Calculated properties

Q: What does r2SCAN+U give for rhombohedral InMgO₂ (R-3m)?
A: The net moment is 0.00 μB per formula unit.

Task: estimate the DFT-r2SCAN result for MgGa12O19 (R-3).
Answer: net moment 0.00 μB per formula unit

Q: What does DFT-r2SCAN give for hexagonal WNiN₂ (P6₃/mmc)?
A: The net moment is 0.00 μB per formula unit.

Q: What does DFT (LDA) give for CdMnTe2 (P-3m1) (remark: another spin order may be lower)?
A: The net moment is 4.27 μB per formula unit.

Task: estimate the DFT-r2SCAN result for PuAm2O6 (P-3m1).
Answer: net moment 14.00 μB per formula unit

Task: estimate the r2SCAN+rVV10 result for orthorhombic InLaSe₃ (Cmcm).
Answer: net moment 0.00 μB per formula unit

Q: What does DFT-r2SCAN give for Ti2P (Pnma)?
A: The net moment is 0.00 μB per formula unit.

Q: What does DFT-r2SCAN give for monoclinic CoFe₃P₈ (P2/m)?
A: The net moment is 0.20 μB per formula unit.

Task: estimate the DFT-PBE result for hexagonal Pb₂Ru₃La (P6/mmm) (remark: another spin order may be lower).
Answer: net moment 1.13 μB per formula unit

Task: estimate the DFT-r2SCAN result for cubic GdVO₄ (gadolinium orthovanadate) (Ia-3d) (remark: the magnetic order is undecided).
Answer: net moment 0.00 μB per formula unit

Q: What does DFT-r2SCAN give for orthorhombic RhYSb (Pnma)?
A: The net moment is 0.00 μB per formula unit.

Task: estimate the DFT-r2SCAN result for monoclinic WPb₂O₅ (C2/m).
Answer: net moment 0.00 μB per formula unit